DFT results

[r²SCAN] Y8CuZn2 (C2/m, monoclinic): mean Bader effective charge Q_B of Y = 0.98 e, mean Bader effective charge Q_B of Cu = -2.73 e, mean Bader effective charge Q_B of Zn = -2.56 e
[r2SCAN+rVV10] Yb2MgSe4 (Fd-3m): mean Bader effective charge Q_B of Yb = 1.78 e, mean Bader effective charge Q_B of Mg = 1.66 e, mean Bader effective charge Q_B of Se = -1.30 e
[r²SCAN] Sc3Rh2IrSn3 (P-62m): mean Bader effective charge Q_B of Sc = 1.59 e, mean Bader effective charge Q_B of Rh = -1.55 e, mean Bader effective charge Q_B of Ir = -1.60 e, mean Bader effective charge Q_B of Sn = -0.03 e
[r²SCAN] TiPdAl2 (P4/mmm): mean Bader effective charge Q_B of Ti = 0.78 e, mean Bader effective charge Q_B of Pd = -1.88 e, mean Bader effective charge Q_B of Al = 0.55 e
[r²SCAN] Nb4GaC2Sb (P-6m2, hexagonal): mean Bader effective charge Q_B of Nb = 1.32 e, mean Bader effective charge Q_B of Ga = -0.73 e, mean Bader effective charge Q_B of C = -1.88 e, mean Bader effective charge Q_B of Sb = -0.78 e
[r2SCAN+rVV10] Y4BiAsTe2 (P2/m): mean Bader effective charge Q_B of Y = 1.70 e, mean Bader effective charge Q_B of Bi = -1.78 e, mean Bader effective charge Q_B of As = -2.05 e, mean Bader effective charge Q_B of Te = -1.49 e
[r²SCAN] ScAgAl (P-6m2): mean Bader effective charge Q_B of Sc = 1.50 e, mean Bader effective charge Q_B of Ag = -1.77 e, mean Bader effective charge Q_B of Al = 0.27 e
[r²SCAN] Ca4InGeN2 (Amm2, orthorhombic): mean Bader effective charge Q_B of Ca = 1.38 e, mean Bader effective charge Q_B of In = -0.51 e, mean Bader effective charge Q_B of Ge = -1.02 e, mean Bader effective charge Q_B of N = -1.98 e
[r²SCAN] Ba2In3Ge (Pmm2): mean Bader effective charge Q_B of Ba = 1.26 e, mean Bader effective charge Q_B of In = -0.51 e, mean Bader effective charge Q_B of Ge = -1.00 e
[r²SCAN] W2RhIr9 (P4/mmm): mean Bader effective charge Q_B of W = 1.36 e, mean Bader effective charge Q_B of Rh = 0.10 e, mean Bader effective charge Q_B of Ir = -0.31 e
[r2SCAN+rVV10] Tl2TeSe2 (C2/c, monoclinic): mean Bader effective charge Q_B of Tl = 0.49 e, mean Bader effective charge Q_B of Te = -0.18 e, mean Bader effective charge Q_B of Se = -0.40 e
[r²SCAN] DyOsB4 (Pbam, orthorhombic): mean Bader effective charge Q_B of Dy = 1.72 e, mean Bader effective charge Q_B of Os = -0.07 e, mean Bader effective charge Q_B of B = -0.41 e